crystal & space group & system & method & remark & result \\
\hline
Bi$_2$Sr$_2$O$_5$ & P2$_1$/m & strontium-on-bismuth antisite defect (Sr$_\text{Bi}$), Wyckoff 2e, fractional coordinates (0.62, 0.25, 0.04), defect formation energy minimized over allowed chemical potentials & r²SCAN with HSE06 band edges & further charges may be stable & defect formation energy at the valence band maximum (q = +3) 1.40 eV; defect formation energy at the valence band maximum (q = +2) 0.68 eV; defect formation energy at the valence band maximum (q = +1) 1.10 eV; defect formation energy at the valence band maximum (q = 0) 2.08 eV; defect formation energy at the valence band maximum (q = -1) 3.08 eV \\
Ga$_3$InN$_4$ & P3m1 & indium-on-gallium antisite defect (In$_\text{Ga}$), Wyckoff site 1b, x = 1/3, y = 2/3, z = 0.74, in equilibrium with the competing phases the host would decompose into & r²SCAN with HSE06 band edges & - & defect formation energy at the valence band maximum (q = +1) 0.35 eV; defect formation energy at the valence band maximum (q = 0) 0.10 eV \\
Ag$_2$ErTbSe$_4$ & Cmm2 & fluorine substituting for selenium (F$_\text{Se}$), Wyckoff 4d, x = 0.2, y = 0, z = 0.72, most favourable chemical potentials for this defect & r²SCAN with HSE06 band edges & further charges may be stable & defect formation energy at the valence band maximum (q = +1) 1.10 eV; defect formation energy at the valence band maximum (q = 0) 2.78 eV; defect formation energy at the valence band maximum (q = -1) 4.41 eV \\
alpha-Ge$_3$N$_4$ & - & nitrogen self-interstitial (N$_\text{i}$), equilibrated with the crystal's decomposition phases & r²SCAN with HSE06 band edges & further charges may be stable & defect formation energy at the valence band maximum (q = -3) 13.54 eV \\
BiCa$_2$F & P2$_1$/c & missing bismuth atom (v$_\text{Bi}$), at the chemical potential limit most favorable to the defect & r²SCAN+rVV10 with HSE06 band edges & - & defect formation energy at the valence band maximum (q = +3) 0.43 eV; defect formation energy at the valence band maximum (q = +2) 0.21 eV; defect formation energy at the valence band maximum (q = +1) 0.66 eV; defect formation energy at the valence band maximum (q = 0) 1.95 eV; defect formation energy at the valence band maximum (q = -1) 3.60 eV \\
SnIn$_2$ZnP$_4$ & I-42m & missing zinc atom (v$_\text{Zn}$), at the chemical potential limit most favorable to the defect & r²SCAN with HSE06 band edges & further charges may be stable & defect formation energy at the valence band maximum (q = +4) 2.06 eV; defect formation energy at the valence band maximum (q = +3) 1.79 eV; defect formation energy at the valence band maximum (q = +2) 1.48 eV; defect formation energy at the valence band maximum (q = +1) 2.00 eV; defect formation energy at the valence band maximum (q = 0) 2.48 eV; defect formation energy at the valence band maximum (q = -2) 3.57 eV \\
half-Heusler SnAuSc & - & scandium-on-gold antisite defect (Sc$_\text{Au}$), at the chemical potential limit most favorable to the defect & r²SCAN with HSE06 band edges & further charges may be stable & defect formation energy at the valence band maximum (q = +2) 4.08 eV; defect formation energy at the valence band maximum (q = +1) 3.68 eV; defect formation energy at the valence band maximum (q = 0) 3.62 eV; defect formation energy at the valence band maximum (q = -2) 4.40 eV \\
PdCa$_2$O$_4$ & Pbam & carbon substituting for oxygen (C$_\text{O}$), Wyckoff position 4g (0.21, 0.05, 0), in equilibrium with the host's decomposition products & r²SCAN with HSE06 band edges & further charges may be stable & defect formation energy at the valence band maximum (q = 0) 7.18 eV \\